| crystal | space group | theory | remark | total magnetic moment [μB per formula unit] |
|---|---|---|---|---|
| LiFePd6 | Fm-3m | PBE | - | 4.33 |
| Li4FeNb3O12 | R3 | r²SCAN | the magnetic order is undecided | 3.0 |